Calculated properties

compound; space group; functional; result
C10H12F2O2S; P21; r²SCAN+rVV10; "EFG Vzz (S) -19.6 ×10²¹ V/m²; S quadrupolar asymmetry parameter ηQ 0.33; abs(CQ) for S 33.0 MHz; highest-frequency S NQR line 16.8 MHz"
RbCuRhCl6; C2; r²SCAN+U+rVV10; "EFG Vzz (Rb) -4.37 ×10²¹ V/m²; Rb quadrupolar asymmetry parameter ηQ 0.04; abs(CQ) for Rb 14.1 MHz; highest-frequency Rb NQR line 7.05 MHz; EFG Vzz (Cu) -19.1 ×10²¹ V/m²; Cu quadrupolar asymmetry parameter ηQ 0.03"
FrMnF4·2H2O; C2/c; r²SCAN+U; "EFG Vzz (O) -13.7 ×10²¹ V/m²; O quadrupolar asymmetry parameter ηQ 0.73; abs(CQ) for O 8.48 MHz; highest-frequency O NQR line 2.34 MHz"
YRuIrSi2; I-4m2; r²SCAN; "EFG Vzz (Y) -6.41 ×10²¹ V/m²; Y quadrupolar asymmetry parameter ηQ 0.00; Ru quadrupolar asymmetry parameter ηQ 0.00"